DFT results

Q: What does r²SCAN give for Zr$_5$Ru$_6$Zn (#71)?
A: The average partial charge on zirconium by Bader partitioning is 1.56 e, the average partial charge on ruthenium by Bader partitioning is -1.32 e and the average partial charge on zinc by Bader partitioning is 0.14 e.

Task: estimate the r²SCAN result for monoclinic Gd$_2$MoO$_6$ (600 K).
Answer: κ$_L$ 1.7 W m-1 K-1, lattice contribution to thermal conductivity in the isotopically pure limit 1.7 W m-1 K-1, polycrystalline lattice thermal conductivity (100 nm grain size) 1.5 W m-1 K-1, lattice thermal diffusivity α$_L$ 0.58 mm²/s, constant-volume volumetric heat capacity ρc_v 2.90 MJ/(m³ K) and heat-capacity-weighted mean anharmonic linewidth relative to frequency (%) 5.3